DFT results

| Crystal | Symmetry | System | Method | Remark | Result |
|---|---|---|---|---|---|
| RbCdIrCl6 | P312, no. 149 | - | r²SCAN+rVV10 | - | E_hull 33 meV atom⁻¹; cohesive energy of the solid 3.28 eV atom⁻¹; crystallographic density D_x 3.84 g/cm^3; formation energy per atom including spin-orbit coupling -1.331 eV atom⁻¹ |
| Rb5CuAs2 | P63/mmc | - | r²SCAN+rVV10 | - | electron DOS mass m_de 0.26 mₑ; effective density of states for electrons at T = 300 K 3.3e+18 per cm³; gap to the next-higher conduction band 0.75 eV; effective mass (holes) 2.3 mₑ; density-of-states mass m_d* for holes 4.4 mₑ; effective density of states in the valence band at 300 K 2.3e+20 per cm³ |
| dehydroxylated pyrophyllite (Al2Si4O11) | - | Si 2p3/2 XPS peak | HSE | - | core-electron binding energy (CEBE) measured from the VB top 100.31 eV |
| ErCrO4 | I4_122, no. 98 | - | r²SCAN+U shifted to the HSE06 gap | 4f levels left out | calculated absorption edge offset above E_g 0.39 eV; absorption threshold for vertical transitions at α = 10 μm⁻¹ 2.35 eV; direct optical absorption coefficient α at λ = 589 nm 0.00 per μm; ideal solar cell efficiency for a 0.5 μm thick absorber with direct absorption only 9.2 % |